Simulation summary

V₂Se₂Te [R3m] by LAK (remark: another spin order may be lower) -> magnetic moment 4.06 μB per formula unit
MgAl₂S₄ [Pc] by r2SCAN+rVV10 -> total magnetic moment 0.00 μB per formula unit